Compound, Space group, Functional, Remark, Result
C14H20N2NaO2P, Cc, r2SCAN+rVV10, -, shear modulus 4.2 GPa; Young's modulus 11.1 GPa; Poisson ratio 0.32; density 1.32 g/cm³; hydrostatic bulk modulus 10.2 GPa; universal anisotropy index 0.70
Bi3Cu2Sb3O14, C2/m, r2SCAN+U, -, mean Bader charge (Bi) 2.01 e; mean Bader charge (Cu) 1.29 e; mean Bader charge (Sb) 3.09 e; mean Bader charge (O) -1.28 e
BaPt3Ga5, Cmcm, r2SCAN, -, unscreened plasma energy of free electrons 4.35 eV; least unscreened plasma energy over polarisations 2.54 eV; lowest plasmon 12.90 eV; plasmonic quality −ε1/ε2 at 633 nm 0.56; sunlight absorbed by an opaque piece 37 %; daylight through a 10 nm film 36 %
"a-In2O3–ZnO–Ga2O3 (27.9 mol% In2O3, 52.9 mol% ZnO, 19.1 mol% Ga2O3)", -, r2SCAN+rVV10, a learned potential made the glass, density 6.06 g/cm³